Calculated properties

HSE06 with spin–orbit coupling gives electrons in Cs2KAl3F12 (R-3m) a (PF/τ)_max (300 K) of 2.9 ×10¹⁰ W/(m K² s), a (PF/τ)_max (600 K) of 8.2 ×10¹⁰ W/(m K² s) and a (PF/τ)_max (900 K) of 15 ×10¹⁰ W/(m K² s). r2SCAN with spin–orbit coupling predicts that holes in rooseveltite (BiAsO₄) has a (PF/τ)_max (300 K) of 14 ×10¹⁰ W/(m K² s), a (PF/τ)_max (600 K) of 18 ×10¹⁰ W/(m K² s) and a (PF/τ)_max (900 K) of 19 ×10¹⁰ W/(m K² s). r2SCAN with spin–orbit coupling gives holes in Na₂CaP₄O₁₂ (#125) a (PF/τ)_max (300 K) of 4.4 ×10¹⁰ W/(m K² s) and a (PF/τ)_max (600 K) of 7.1 ×10¹⁰ W/(m K² s). HSE06 with spin–orbit coupling gives holes in GeSiO₄ (#82) (remark: The holes are so heavy that they may hop rather than move in bands, which the calculation assumes) a (PF/τ)_max (300 K) of 17 ×10¹⁰ W/(m K² s), a (PF/τ)_max (600 K) of 15 ×10¹⁰ W/(m K² s) and a (PF/τ)_max (900 K) of 14 ×10¹⁰ W/(m K² s). r2SCAN with spin–orbit coupling predicts that holes in chalcopyrite CdSiAs₂ has a highest power factor normalised by the relaxation time at 300 K with a Seebeck coefficient of magnitude no less than 100 microvolts per K of 7.6 ×10¹⁰ W/(m K² s). HSE06 with spin–orbit coupling predicts that holes in Ag₂MgSiS₄ (#82) has a (PF/τ)_max (300 K) of 17 ×10¹⁰ W/(m K² s), a (PF/τ)_max (600 K) of 36 ×10¹⁰ W/(m K² s) and a (PF/τ)_max (900 K) of 43 ×10¹⁰ W/(m K² s). HSE06 with spin–orbit coupling gives electrons in the conduction band of KAl(BH₄)₄ (#70) a (PF/τ)_max (300 K) of 14 ×10¹⁰ W/(m K² s), a (PF/τ)_max (600 K) of 30 ×10¹⁰ W/(m K² s) and a (PF/τ)_max (900 K) of 39 ×10¹⁰ W/(m K² s). r2SCAN with spin–orbit coupling predicts that holes in benitoite-type KCaP₃O₉ has a (PF/τ)_max (300 K) of 11 ×10¹⁰ W/(m K² s), a (PF/τ)_max (600 K) of 14 ×10¹⁰ W/(m K² s) and a (PF/τ)_max (900 K) of 14 ×10¹⁰ W/(m K² s). HSE06 with spin–orbit coupling predicts that electrons in the conduction band of normal spinel Mg₂TiO₄ (remark: The electrons are so heavy that they may hop rather than move in bands, which the calculation assumes) has a (PF/τ)_max (300 K) of 25 ×10¹⁰ W/(m K² s), a (PF/τ)_max (600 K) of 25 ×10¹⁰ W/(m K² s) and a (PF/τ)_max (900 K) of 22 ×10¹⁰ W/(m K² s). HSE06 with spin–orbit coupling gives holes in Sr₂CaIn₂As₄ (strontium calcium indium arsenide) (#12) a highest power factor normalised by the relaxation time at 600 K with a Seebeck coefficient of magnitude no less than 100 microvolts per K of 19 ×10¹⁰ W/(m K² s). HSE06 with spin–orbit coupling gives holes in Rb₂Mg(H₂P₂O₇)₂·2H₂O (#2) (remark: The holes are so heavy that they may hop rather than move in bands, which the calculation assumes) a (PF/τ)_max (300 K) of 2.1 ×10¹⁰ W/(m K² s), a (PF/τ)_max (600 K) of 1.9 ×10¹⁰ W/(m K² s) and a (PF/τ)_max (900 K) of 1.9 ×10¹⁰ W/(m K² s). r2SCAN with spin–orbit coupling predicts that electrons in the conduction band of Cs₃(B₁₂H₁₂)Br (#166) has a (PF/τ)_max (300 K) of 4.7 ×10¹⁰ W/(m K² s), a (PF/τ)_max (600 K) of 16 ×10¹⁰ W/(m K² s) and a (PF/τ)_max (900 K) of 31 ×10¹⁰ W/(m K² s). r2SCAN with spin–orbit coupling gives holes in Zn₂Si₂AsP₃ (#5) a (PF/τ)_max (300 K) of 14 ×10¹⁰ W/(m K² s), a (PF/τ)_max (600 K) of 46 ×10¹⁰ W/(m K² s) and a (PF/τ)_max (900 K) of 82 ×10¹⁰ W/(m K² s). HSE06 with spin–orbit coupling predicts that electrons in the conduction band of YScO₃ (yttrium scandium oxide) (#74) has a (PF/τ)_max (300 K) of 3.9 ×10¹⁰ W/(m K² s), a (PF/τ)_max (600 K) of 16 ×10¹⁰ W/(m K² s) and a (PF/τ)_max (900 K) of 33 ×10¹⁰ W/(m K² s). r2SCAN with spin–orbit coupling gives holes in zircon-type ScAsO₄ a (PF/τ)_max (300 K) of 19 ×10¹⁰ W/(m K² s), a (PF/τ)_max (600 K) of 44 ×10¹⁰ W/(m K² s) and a (PF/τ)_max (900 K) of 57 ×10¹⁰ W/(m K² s). r2SCAN with spin–orbit coupling gives electrons in the conduction band of TaCl₄ (tantalum chloride) (#12) (remark: The undoped crystal's own electrons and holes change the coefficient by 10 μV/K or more up to 10¹⁸ per cm³ at 900 K, and the second set's often at heavier doping and lower temperature too. Those values hang on the gap, and on giving electrons and holes the same relaxation time. r2SCAN usually makes a gap too narrow. HSE06 gives these bands a gap of 2.09 eV) a (PF/τ)_max (300 K) of 7.4 ×10¹⁰ W/(m K² s), a (PF/τ)_max (600 K) of 12 ×10¹⁰ W/(m K² s) and a (PF/τ)_max (900 K) of 13 ×10¹⁰ W/(m K² s). HSE06 with spin–orbit coupling predicts that holes in Ruddlesden–Popper Ba₃Zr₂O₇ has a (PF/τ)_max (300 K) of 22 ×10¹⁰ W/(m K² s), a (PF/τ)_max (600 K) of 35 ×10¹⁰ W/(m K² s) and a (PF/τ)_max (900 K) of 41 ×10¹⁰ W/(m K² s). HSE06 with spin–orbit coupling predicts that electrons in the conduction band of NZP-type CaTi₄(PO₄)₆ (remark: The electrons are so heavy that they may hop rather than move in bands, which the calculation assumes) has a (PF/τ)_max (300 K) of 3.4 ×10¹⁰ W/(m K² s), a (PF/τ)_max (600 K) of 3.4 ×10¹⁰ W/(m K² s) and a (PF/τ)_max (900 K) of 3.4 ×10¹⁰ W/(m K² s). r2SCAN with spin–orbit coupling gives holes in HgSnS (P3m1) (remark: The undoped crystal's own electrons and holes change the coefficient by 10 μV/K or more up to 10¹⁹ per cm³ at 600 K and up to 10¹⁹ at 900 K, and the second set's often at heavier doping and lower temperature too. Those values, of which some even have their sign reversed, hang on the gap, and on giving electrons and holes the same relaxation time. r2SCAN usually makes a gap too narrow. HSE06 gives these bands a gap of 0.62 eV) a (PF/τ)_max (300 K) of 14 ×10¹⁰ W/(m K² s), a (PF/τ)_max (600 K) of 29 ×10¹⁰ W/(m K² s) and a (PF/τ)_max (900 K) of 46 ×10¹⁰ W/(m K² s). r2SCAN with spin–orbit coupling predicts that holes in AgAuTe (silver gold telluride) (#12) (remark: The undoped crystal's own electrons and holes change the coefficient by 10 μV/K or more up to 10²¹ per cm³ at 300 K, up to 10²¹ at 600 K and up to 10²¹ at 900 K, and the second set's often at heavier doping and lower temperature too. Those values hang on the overlap, and on giving electrons and holes the same relaxation time. r2SCAN can close a real gap. HSE06 gives these bands no gap) has a (PF/τ)_max (300 K) of 2.3 ×10¹⁰ W/(m K² s), a (PF/τ)_max (600 K) of 7.6 ×10¹⁰ W/(m K² s) and a (PF/τ)_max (900 K) of 12 ×10¹⁰ W/(m K² s). r2SCAN with spin–orbit coupling predicts that electrons in the conduction band of Li₅NBr₂ (#71) has a (PF/τ)_max (300 K) of 3.3 ×10¹⁰ W/(m K² s), a (PF/τ)_max (600 K) of 13 ×10¹⁰ W/(m K² s) and a (PF/τ)_max (900 K) of 27 ×10¹⁰ W/(m K² s). HSE06 with spin–orbit coupling gives electrons in SrAg2SiSe4 (I222) a (PF/τ)_max (300 K) of 2.0 ×10¹⁰ W/(m K² s), a (PF/τ)_max (600 K) of 9.4 ×10¹⁰ W/(m K² s) and a (PF/τ)_max (900 K) of 21 ×10¹⁰ W/(m K² s). HSE06 with spin–orbit coupling predicts that holes in MgCd₄O₅ (magnesium cadmium oxide) (#87) has a (PF/τ)_max (300 K) of 43 ×10¹⁰ W/(m K² s), a (PF/τ)_max (600 K) of 81 ×10¹⁰ W/(m K² s) and a (PF/τ)_max (900 K) of 100 ×10¹⁰ W/(m K² s). HSE06 with spin–orbit coupling gives electrons in AgAlSeS (Cc) a (PF/τ)_max (300 K) of 1.8 ×10¹⁰ W/(m K² s), a (PF/τ)_max (600 K) of 5.0 ×10¹⁰ W/(m K² s) and a (PF/τ)_max (900 K) of 9.0 ×10¹⁰ W/(m K² s).